Simulation summary

formula & space group & functional & result \\
\hline
rhombohedral BeCO3 & R3, rhombohedral & HSE06 & unit cell volume (hexagonal axes, 15 atoms) 194.6 Å³ \\
orthorhombic Hf2Nb5Tc & Pmm2, orthorhombic & r2SCAN & unit cell volume (Z = 1) 146.7 Å³ \\
rhombohedral NaRaF3 & R-3c, rhombohedral & r2SCAN+rVV10 & unit cell volume (hexagonal axes) 469.2 Å³; number of formula units Z 6; volume per atom 15.64 Å³ \\
cubic HfZr3CN3 & Pm-3m, cubic & r2SCAN & unit cell volume 97.29 Å³; number of formula units Z 1 \\
orthorhombic W3TiC4 & Amm2, orthorhombic & r2SCAN+SOC & unit cell volume (16 atoms) 167.3 Å³ \\
tetragonal MgAgP & P4/nmm, tetragonal & HSE12 & unit cell volume 105.9 Å³; number of atoms in the cell 6; volume per atom 17.66 Å³ \\
monoclinic TaPt2S3TeSe2 & Cm, monoclinic & HSE06+D3(BJ) & unit cell volume (Z = 2) 356.9 Å³ \\
hexagonal KAlSi & P6_3/mmc, hexagonal & vdW-DF3-opt2 & unit cell volume (Z = 2) 167.5 Å³ \\
ilmenite NiTiO3 & R-3, rhombohedral & r2SCAN & unit cell volume (hexagonal axes, Z = 6) 300.8 Å³ \\
rhombohedral PrAlO3 & - & LDA & unit cell volume (hexagonal axes) 311.4 Å³; number of atoms in the cell 30; volume per atom 10.38 Å³ \\
hexagonal CN & P6_3mc, hexagonal & PBEsol & unit cell volume 24.73 Å³; number of atoms in the cell 4 \\
rhombohedral COSe & R3m, rhombohedral & r2SCAN+D3(BJ) & unit cell volume (hexagonal axes, Z = 3) 207.4 Å³ \\